DFT results

* IrCoNiAl3 [Amm2], (010) surface, 4.1 Å film: PBEsol+DMFT electronic specific-heat coefficient γ 19.722 mJ/(mol K²)
* tetragonal NbPSe [P4/nmm, tetragonal]: PBEsol+DMFT electronic specific-heat coefficient γ 3.981 mJ/(mol K²)
* Ti2VS3Se3 [Cm]: PBEsol+DMFT electronic specific-heat coefficient γ 37.179 mJ/(mol K²)
* AlCo$_2$Ir, (110)-oriented slab, ~7 Å thick: PBEsol+DMFT electronic specific-heat coefficient γ 21.260 mJ/(mol K²)
* monoclinic Mn$_2$Ca$_2$P$_2$N (010) surface [C2/m, monoclinic], 3.7-Å-thick slab: PBEsol+DMFT electronic specific-heat coefficient γ 18.725 mJ/(mol K²)
* Hf2Ni2Ga [P4/mbm], (100) surface, 10.3 Å film: PBEsol+DMFT electronic specific-heat coefficient γ 10.810 mJ/(mol K²)
* trigonal PtCo$_2$Mn$_9$ [P$\bar{3}$m1, trigonal]: PBEsol+DMFT electronic specific-heat coefficient γ 83.34 mJ/(mol K²)
* Pd$_2$Pt$_4$Mg$_2$B, (101)-oriented slab, slab thickness ca. 9 Å, Miller indices {111} in the underlying cubic lattice, Cd substitution at the outermost Mg positions: PBEsol+DMFT electronic specific-heat coefficient γ 10.449 mJ/(mol K²)
* C16 NiZr$_2$: PBEsol+DMFT electronic specific-heat coefficient γ 8.292 mJ/(mol K²) [lab value: Sommerfeld coefficient = 14.55 mJ/(mol K²) (CuAl2 type)]
* tetragonal PdZr$_2$H$_2$ [I4/mmm, tetragonal]: PBEsol+DMFT electronic specific-heat coefficient γ 8.290 mJ/(mol K²)
* Pd2Se3 [R-3c]: PBEsol+DMFT electronic specific-heat coefficient γ 6.035 mJ/(mol K²)
* YNiZnSi2 [I-4m2]: PBEsol+DMFT electronic specific-heat coefficient γ 2.795 mJ/(mol K²)
* cubic Al$_2$NiPt [Fm$\bar{3}$m, cubic]: PBEsol+DMFT electronic specific-heat coefficient γ 3.832 mJ/(mol K²)
* A15 SnMo$_3$ [Pm$\bar{3}$n, cubic], (110) plane strained biaxially by +1.6%, remaining dimensions unchanged: PBEsol+DMFT electronic specific-heat coefficient γ 6.796 mJ/(mol K²)
* cubic PdFe$_4$Ti [F$\bar{4}$3m, cubic], using the ZrFe$_4$Pd cell parameters: PBEsol+DMFT electronic specific-heat coefficient γ 191.94 mJ/(mol K²)
* monoclinic Pt$_3$Mn$_6$W$_2$Mo [C2/m, monoclinic]: PBEsol+DMFT electronic specific-heat coefficient γ 86.29 mJ/(mol K²)